Computed values

DFT-r2SCAN predicts that the antimony 3d core state in VSb$_2$ [I4/mcm, tetragonal] (reference: antimony, in space group 166) has a binding energy relative to the Fermi level of 527.99 eV, a core-level shift (CLS) of -0.21 eV, an initial-state component of the XPS chemical shift of -0.19 eV and a relaxation contribution to the binding energy shift of -0.01 eV.
DFT-r2SCAN gives the palladium 3d core state in SnPd [Pnma, orthorhombic] (reference: palladium, in space group 225) a binding energy relative to the Fermi level of 336.77 eV, a core-level shift (CLS) of 1.69 eV, an initial-state component of the XPS chemical shift of 0.98 eV and a relaxation contribution to the binding energy shift of 0.71 eV.
DFT-HSE06 gives the Al 2p3/2 core level of Ca2Pt2Al [C2/c] a binding energy relative to the Fermi level of 72.24 eV.
DFT-r2SCAN predicts that the hafnium 4f core state in Hf [P6/mmm, hexagonal] (reference: hafnium, in space group 194) has a binding energy relative to the Fermi level of 14.01 eV, a core-level shift (CLS) of -0.19 eV, an initial-state component of the XPS chemical shift of -0.17 eV and a relaxation contribution to the binding energy shift of -0.01 eV.
DFT-r2SCAN gives the cobalt 2p core state in inverse Heusler CoFe$_2$Ge (reference: CoTe2, in space group 164) a binding energy relative to the Fermi level of 778.17 eV, a core-level shift (CLS) of 0.11 eV, an initial-state component of the XPS chemical shift of 0.41 eV and a relaxation contribution to the binding energy shift of -0.30 eV.
DFT-r2SCAN predicts that the indium 3d core state in In$_3$Co [P4$_2$/mnm, tetragonal] (reference: indium, in space group 139) has a binding energy relative to the Fermi level of 444.09 eV, a core-level shift (CLS) of 0.19 eV, an initial-state component of the XPS chemical shift of 0.12 eV and a relaxation contribution to the binding energy shift of 0.07 eV.
DFT-r2SCAN gives the strontium 3d core state in Mg$_2$Sr$_{11}$Si$_{10}$ [C2/m, monoclinic] (reference: strontium, in space group 225) a binding energy relative to the Fermi level of 133.31 eV, a core-level shift (CLS) of -0.89 eV, an initial-state component of the XPS chemical shift of -1.04 eV and a relaxation contribution to the binding energy shift of 0.15 eV.